## TaV2N (C2/m), (010) surface, 8.7 Å film
TM results
vacuum work function: 4.4 eV

## InN2Zr3 (P6_3/mmc, hexagonal), (10-11) surface, outermost layer Zr (out of InZrN), subsurface N, In (out of InZrN), Zr, Zr, ZrN (out of InZrN) and N
r2SCAN meta-GGA results
vacuum work function: 3.2 eV

## CuGaHg2Te4 (I-4, tetragonal), (001) surface, outermost layer 2 Te, subsurface HgGa
r²SCAN+rVV10 results
vacuum work function: 4.5 eV

## TaNiB (Pnma), (210) surface, no spin
r2SCAN meta-GGA results
vacuum work function: 4.6 eV

## C15 LaRu2, (100) surface, outermost layer 2 Ru, subsurface La
r2SCAN meta-GGA results
vacuum work function: 3.6 eV

## CrTcOF5 (P2/c), (110) surface
r²SCAN+U results
vacuum work function: 6.3 eV

## Ga2Ni6Y3 (Im-3m, cubic), (211) surface, outermost layer Y, subsurface Ni (out of 3 Ni), Ni6Ga (out of Ni6Ga2) and 2 Y
r2SCAN meta-GGA results
vacuum work function: 3.3 eV

## A15 IrTi3 (Pm-3n, cubic), (110) surface, outermost layer Ti, subsurface Ir
r2SCAN meta-GGA results
vacuum work function: 3.8 eV